[DFT-r2SCAN] IrPt2B2 in C2/m: reflectance at 450 nm = 47 %, reflectance at 550 nm = 49 %, reflectance at 633 nm = 52 %, reflectance at 650 nm = 53 %
[DFT-r2SCAN] orthorhombic NbVMo6 intermetallic in Amm2, orthorhombic: reflectance at 450 nm = 59 %, reflectance at 550 nm = 60 %, reflectance at 633 nm = 60 %, reflectance at 650 nm = 60 %
[DFT-r2SCAN] orthorhombic Rh2SiAs in Pmn21, orthorhombic: reflectance at 450 nm = 46 %, reflectance at 550 nm = 49 %, reflectance at 633 nm = 48 %, reflectance at 650 nm = 47 %
[DFT-r2SCAN] CaRhCu4 in F-43m: reflectance at 450 nm = 68 %, reflectance at 550 nm = 58 %, reflectance at 633 nm = 65 %, reflectance at 650 nm = 66 %
[DFT-r2SCAN] tetragonal holmium copper silicide (HoCu2Si2) in I4/mmm, tetragonal: reflectance at 450 nm = 48 %, reflectance at 550 nm = 46 %, reflectance at 633 nm = 54 %, reflectance at 650 nm = 54 %
[DFT-r2SCAN] tetragonal Ti2TaRh3 intermetallic in P4/mmm, tetragonal: reflectance at 450 nm = 51 %, reflectance at 550 nm = 53 %, reflectance at 633 nm = 54 %, reflectance at 650 nm = 55 %
[DFT-r2SCAN] tetragonal barium ruthenium oxide (Ba3RuO7) in P4/mbm, tetragonal: reflectance at 450 nm = 39 %, reflectance at 550 nm = 29 %, reflectance at 633 nm = 30 %, reflectance at 650 nm = 33 %
[DFT-r2SCAN] Pt4Sb in Imma: reflectance at 450 nm = 59 %, reflectance at 550 nm = 60 %, reflectance at 633 nm = 62 %, reflectance at 650 nm = 63 %